SrCa3Pt [Cm] | r2SCAN meta-GGA | ρλ product along the least favorable axis 50.5 ×10⁻¹⁶ Ω m²
orthorhombic SrCaPd [Pnma] | r2SCAN meta-GGA | number of electrons in occupied 4d states per Pd atom 9.7 | palladium 4d band centre (filled states only, Fermi level at zero) -2.81 eV
trigonal TlGeSbCl6 [P312] | DFT (PBEsol) | lowest zone-center optical phonon frequency (negative if imaginary) -75.92 cm-1 | ε_∞ (isotropic average) 4.261 | orientationally averaged refractive index in the long-wavelength limit 2.064
HfNbMn2 [P4/mmm] | PBEsol+DMFT | largest paramagnetic-state d-shell local moment at long times 0.331 μB | highest instantaneous on-site magnetic moment of the d electrons 1.892 μB | m*/m_band 1.393